[DFT-r2SCAN] Bi2RuO6 [P42/mnm, No. 136]: magnetic moment per formula unit = 0.00 μB
[DFT-r2SCAN] Y3ScAg2 [P4/mmm, No. 123]: magnetic moment per formula unit = 0.00 μB